DFT results

With PET-OMat-S (machine-learned potential), we obtain for ZrBa2S2Te2 (space group I4/mmm) a cell volume V (Z = 2) of 451.0 Å³ and a volume per atom of 32.22 Å³.